Computed values

1. In0.3125Al0.6875As0.6875Sb0.3125/Al0.625Ga0.375As0.625Sb0.375 heterostructure (substrate: InP(001)): HSE06+SOC conduction band offset (Al0.625Ga0.375As0.625Sb0.375 relative to In0.3125Al0.6875As0.6875Sb0.3125) 0.081 eV, valence band offset (In0.3125Al0.6875As0.6875Sb0.3125 relative to Al0.625Ga0.375As0.625Sb0.375) 0.001 eV, calculated band gap Eg of In0.3125Al0.6875As0.6875Sb0.3125 1.458 eV, calculated band gap Eg of Al0.625Ga0.375As0.625Sb0.375 1.539 eV
2. wolframite-type MoO4Zn: r²SCAN per-atom electron population of the occupied Zn(3d) states 9.9, mean energy of the filled zinc 3d states measured from the valence band edge -4.19 eV, per-atom electron population of the occupied Mo(4d) states 3.3, mean energy of the filled molybdenum 4d states measured from the valence band edge -4.20 eV, per-atom electron population of the occupied O(2p) states 4.9, mean energy of the filled oxygen 2p states measured from the valence band edge -2.62 eV